Task: estimate the learned potential, on a structure that it relaxed and DFT didn't result for the (001) surface of CeTe2I2 (C2/m) (slab: large).
Answer: ML-potential ΔE_ads(OH) on the ML-relaxed, not DFT-relaxed, structure 1.12 eV, ML-potential ΔE_ads(OOH) on the ML-relaxed, not DFT-relaxed, structure 4.79 eV and ΔE_ads(OH) − ΔE_ads(OOH) predicted by a machine-learning force field (MLFF) on a structure relaxed by the MLFF rather than DFT -3.678 eV